First-principles data

Calculations on double perovskite Ba2NiMoO6 (space group Fm-3m) with DFT (r2SCAN) yield a unit-cell volume of 521.6 Å³ and a number of atoms in the cell of 40.
With DFT (r2SCAN), we obtain for RbSb2F11 (space group P-1) a unit-cell volume of 215.3 Å³ and a number of formula units Z of 1.
Calculations on TiAu₆ (space group P6₃/m) with DFT (r2SCAN) yield a unit-cell volume (Z = 2) of 240.7 Å³.
With DFT-PBEsol, we obtain for ZrPt2Si3 (space group I4/mmm) a unit-cell volume (24 atoms) of 387.5 Å³.
Calculations on Pb₂NbO₂(SeO₃)₂Cl (space group P2₁) with RPBE (remark: it relaxed far from the starting structure) yield a unit-cell volume (Z = 2) of 545.7 Å³.
Calculations on AgSn₅ (space group Cmmm) with DFT (r2SCAN) yield a unit-cell volume (12 atoms) of 307.4 Å³.
Calculations on Sb₂InGaS₆ (space group R3) with revTPSS yield a unit-cell volume (hexagonal axes, 30 atoms) of 710.9 Å³.
With CHGNet 0.3.0 (machine-learned potential), we obtain for cubic boron arsenide a unit-cell volume of 113.8 Å³, a number of atoms in the cell of 8 and a volume per atom of 14.23 Å³.